Computed values

When the hafnium germanide HfGe<sub>2</sub> (Fddd) is calculated with r2SCAN, the cell volume (Z = 8) is 421.9 Å³.

We ran PET-MAD-S 1.6+D3(BJ) (machine-learned potential) on the magnesium zinc mercury arsenide Mg<sub>4</sub>ZnHgAs<sub>4</sub> (P3m1) and found that its cell volume (10 atoms) is 204.8 Å³.

We ran MACE-MPA-0 (machine-learned potential) on A15 Ti<sub>3</sub>Pt and found that its cell volume (8 atoms) is 127.2 Å³ and its volume per atom is 15.90 Å³.

When intermetallic YMg<sub>9</sub>Au<sub>3</sub> (C2/m) is calculated with r2SCAN, the cell volume is 534.6 Å³ and the number of formula units Z is 2.

We ran r2SCAN on intermetallic LiY<sub>4</sub>Zn<sub>3</sub> (I4/mmm) and found that its cell volume is 370.9 Å³ and its number of formula units Z is 2.

We ran PBE on SiSbAsO<sub>7</sub> (P6<sub>3</sub>) and found that its cell volume (20 atoms) is 287.7 Å³.

We ran PET-OMat-S (machine-learned potential) on ZrZn3 (P63/mmc) and found that its cell volume is 131.9 Å³ and its number of atoms in the cell is 8.

When the lanthanum niobium oxide LaNb<sub>3</sub>O<sub>6</sub> (Immm) is calculated with r²SCAN+D4, the cell volume is 510.4 Å³ and the number of atoms in the cell is 40.

We ran PET-OMat-S (machine-learned potential) on Al and found that its cell volume is 65.70 Å³, its number of atoms in the cell is 4 and its volume per atom is 16.42 Å³.

When intermetallic MgPd<sub>2</sub>Al (I4/mmm) is calculated with r2SCAN, the cell volume (16 atoms) is 237.3 Å³.

When RuAsP (Pmn2<sub>1</sub>) is calculated with r2SCAN, the cell volume (6 atoms) is 94.14 Å³.

When orthorhombic MnP is calculated with r2SCAN, the cell volume is 98.72 Å³ and the number of formula units Z is 4.

When Er3GaO (Pm-3m) is calculated with PBEsol, the cell volume (Z = 1) is 100.3 Å³.

When In3GaP2As2 (P3m1) is calculated with MS2, the cell volume (8 atoms) is 204.8 Å³ and the volume per atom is 25.60 Å³.

We ran PET-MAD-S 1.6 (machine-learned potential) on GaB<sub>4</sub>N<sub>3</sub>P<sub>2</sub> (R3m) and found that its cell volume (hexagonal axes, Z = 3) is 281.7 Å³.

When intermetallic Mg<sub>2</sub>PtPd<sub>3</sub> (Cmmm) is calculated with PBEsol, the cell volume is 182.2 Å³, the number of atoms in the cell is 12 and the volume per atom is 15.18 Å³.

When HfCrSi<sub>2</sub>C<sub>4</sub> (P3m1) is calculated with HSE06, the cell volume is 95.47 Å³ and the number of formula units Z is 1.

We ran r2SCAN on the ruthenium phosphide RuP<sub>4</sub> (C2/c) and found that its cell volume is 318.0 Å³ and its number of atoms in the cell is 20.

When the lanthanum palladium silicide LaPdSi (P-6m2) is calculated with HSE06, the cell volume (3 atoms) is 67.30 Å³ and the volume per atom is 22.43 Å³.

When MgHgSe2 (R-3m) is calculated with r2SCAN, the cell volume (hexagonal axes, 12 atoms) is 338.0 Å³ and the volume per atom is 28.17 Å³.

When In6GaP3Sb4 (Cm) is calculated with PBEsol, the cell volume (28 atoms) is 822.8 Å³ and the volume per atom is 29.39 Å³.

When the tungsten molybdenum sulfide WMoS<sub>4</sub> (P-6m2) is calculated with r²SCAN+rVV10, the cell volume (6 atoms) is 108.6 Å³ and the volume per atom is 18.10 Å³.

When the tantalum hydride Ta<sub>2</sub>H (I4<sub>1</sub>/amd) is calculated with SG4, the cell volume (Z = 8) is 300.4 Å³.

When the ruthenium nickel nitride RuNi<sub>3</sub>N (C2/m) is calculated with PBE, the cell volume is 216.4 Å³ and the number of atoms in the cell is 20.

When intermetallic ScPt<sub>2</sub>Zn (P4/mmm) is calculated with r²SCAN+SOC, the cell volume is 63.42 Å³ and the number of atoms in the cell is 4.

We ran LDA on CsLiCdF6 (P312) and found that its cell volume is 147.7 Å³ and its number of formula units Z is 1.

We ran r2SCAN on intermetallic CaMg<sub>2</sub>Rh (Pnma) and found that its cell volume (16 atoms) is 348.6 Å³.

We ran r2SCAN on the barium platinum tin arsenide Ba<sub>2</sub>Pt<sub>6</sub>SnAs (C2/m) and found that its cell volume (Z = 2) is 460.2 Å³.

We ran PBEsol on Nb2TaVGe4Sb4 (I4mm) and found that its cell volume (Z = 2) is 439.0 Å³ and its volume per atom is 18.29 Å³.

We ran PBEsol on the lithium copper silver chloride LiCu<sub>2</sub>AgCl<sub>4</sub> (I-4) and found that its cell volume is 331.2 Å³ and its number of formula units Z is 2.

When SrMgBi2 (I4/mmm) is calculated with r²SCAN+rVV10, the cell volume is 504.3 Å³ and the number of formula units Z is 4.

When the lead zirconium technetium oxide Pb<sub>2</sub>ZrTcO<sub>6</sub> (P2<sub>1</sub>/c) is calculated with r2SCAN, the cell volume is 268.0 Å³ and the number of formula units Z is 2.